Calculated properties

Q: What does r²SCAN give for KCN (space group No. 59)?
A: The stiffness coefficient c11 is 27.7 GPa, the stiffness coefficient c12 is 3.8 GPa, the stiffness coefficient c13 is 20.2 GPa, the stiffness coefficient c22 is 35.8 GPa, the stiffness coefficient c23 is 5.5 GPa and the stiffness coefficient c33 is 40.0 GPa.